Calculated properties

Within r2SCAN+D3(BJ), tetragonal Rb2CaH2Cl2 in No. 123 is found to have a volume of the unit cell of 197.4 Å³ and a number of atoms in the cell of 7.

Within r2SCAN, monoclinic ordered Rb0.5Na0.5BiO2 in No. 5 is found to have a volume of the unit cell (16 atoms) of 323.7 Å³ and a volume per atom of 20.23 Å³.

monoclinic ordered Sn0.5Si0.5Ge4C in No. 8 was studied in AM05, where its volume of the unit cell equals 477.4 Å³, its number of atoms in the cell equals 24 and its volume per atom equals 19.89 Å³.

Within PET-OMAD-S (machine-learned potential), Ga2Al3As5 in Imm2 is found to have a volume of the unit cell of 456.8 Å³ and a number of atoms in the cell of 20.

Within rev-vdW-DF2, cubic silicon monotelluride in No. 225 is found to have a volume of the unit cell of 196.8 Å³, a number of atoms in the cell of 8 and a volume per atom of 24.59 Å³.

hexagonal SrAuP in No. 194 was studied in PET-OMat-S (machine-learned potential), where its volume of the unit cell equals 141.7 Å³ and its number of atoms in the cell equals 6.

Within PBEsol, AgAlGeSe4 in I-4 is found to have a volume of the unit cell of 340.9 Å³, a number of atoms in the cell of 14 and a volume per atom of 24.35 Å³.

Within r2SCAN, trigonal B2NAs in No. 156 is found to have a volume of the unit cell (Z = 1) of 39.01 Å³.

Within r2SCAN+rVV10, cubic Ag3VSe4 in No. 215 is found to have a volume of the unit cell (8 atoms) of 225.4 Å³.

Within PET-MAD-S 1.6 (machine-learned potential), AlB2-type NbB2 in P6/mmm is found to have a volume of the unit cell of 27.97 Å³ and a number of atoms in the cell of 3.

Within PBEsol, orthorhombic Fe3CoB4 in No. 44 is found to have a volume of the unit cell of 124.0 Å³ and a number of atoms in the cell of 16.

tetragonal ScCdAg2 in No. 99 was studied in PBEsol, where its volume of the unit cell equals 74.90 Å³ and its number of formula units Z equals 1.